According to r²SCAN, Ba3Al4O9 in P-1, No. 2 has a F_vib(50 K) of 72 meV per atom, a F_vib(100 K) of 70 meV per atom, a F_vib(200 K) of 59 meV per atom, a F_vib(298 K) of 42 meV per atom, a F_vib(600 K) of -47 meV per atom and a F_vib(1000 K) of -219 meV per atom.
According to r²SCAN, Ba4Nb2WO12 in R3m has a F_vib(50 K) of 58 meV per atom, a F_vib(100 K) of 55 meV per atom, a F_vib(200 K) of 43 meV per atom, a F_vib(298 K) of 22 meV per atom, a F_vib(600 K) of -80 meV per atom and a F_vib(1000 K) of -271 meV per atom.
According to r2SCAN+rVV10, TeS2 in C2, No. 5 has a F_vib(50 K) of 32 meV per atom, a F_vib(100 K) of 27 meV per atom, a F_vib(298 K) of -28 meV per atom, a F_vib(600 K) of -171 meV per atom and a F_vib(1000 K) of -419 meV per atom.
At the r²SCAN level, ZrRhSn in P-62c shows a F_vib(50 K) of 26 meV per atom, a F_vib(100 K) of 22 meV per atom, a F_vib(200 K) of 1 meV per atom, a F_vib(298 K) of -31 meV per atom, a F_vib(600 K) of -174 meV per atom and a F_vib(1000 K) of -423 meV per atom.